Calculated properties

With derived from the RPA on the spins' coupling (on r²SCAN+U's orbitals), we obtain for MoUO₅ (space group #54) (remark: too small to rank the orders) a lead of the best antiparallel order over parallel spins by the RPA of 2.6 meV per magnetic atom.